Simulation summary

Q: What does r²SCAN give for BiBeRuO5 in P-1?
A: The unit cell volume is 181.4 Å³, the number of atoms in the cell is 16 and the volume per atom is 11.34 Å³.

Task: estimate the GGA-PBEsol result for MgCdZn$_2$Se$_4$ in P$\bar{4}$2m, no. 111.
Answer: unit cell volume 197.1 Å³ and number of formula units Z 1

Task: estimate the vdW-DF3-opt1 result for S in Pm$\bar{3}$m, no. 221.
Answer: unit cell volume (1 atom) 16.93 Å³

Task: estimate the rev-vdW-DF2 result for MnSb2 in I4/mcm.
Answer: unit cell volume (Z = 4) 246.6 Å³

Q: What does GGA-PBE give for K$_2$ReH$_9$ in P$\bar{6}$2m, no. 189?
A: The unit cell volume (36 atoms) is 447.8 Å³.

Task: estimate the r²SCAN result for YRhTe in F-43m.
Answer: unit cell volume 274.8 Å³ and number of atoms in the cell 12

Q: What does GGA-PBEsol give for V$_2$In in I4/mmm, no. 139?
A: The unit cell volume (6 atoms) is 93.23 Å³ and the volume per atom is 15.54 Å³.

Q: What does GGA-PBE give for BaPSe$_3$ in P2$_1$/c, no. 14?
A: The unit cell volume is 603.4 Å³, the number of formula units Z is 4 and the volume per atom is 30.17 Å³.